DFT results

Calculations on Fe2CoMn3 (P2/m) ((010) biaxial strain, ε = -1%) with PBEsol+DMFT yield a largest long-lived d-shell local moment in the paramagnetic state of 0.808 μB, a max. instantaneous d moment of 2.178 μB and a quasiparticle mass enhancement factor m*/mb of 1.804.
Calculations on HMnOI (Pmc21) ((010) biaxial strain, ε = -1%) with PBEsol+DMFT yield a largest long-lived d-shell local moment in the paramagnetic state of 4.881 μB and a max. instantaneous d moment of 4.893 μB.